Computed values

r2SCAN+U run on tetragonal URb2SCl5 in I4mm, #107 finished: electron mass (in the ab plane) = 5.0 m_e
r2SCAN meta-GGA run on monoclinic GaPdTeO6 in C2/c, #15 finished: electron mass (at 21° from [101]) = 0.52 m_e, electron mass (at 9° from [10−1]) = 2.0 m_e, electron mass (along b) = 2.9 m_e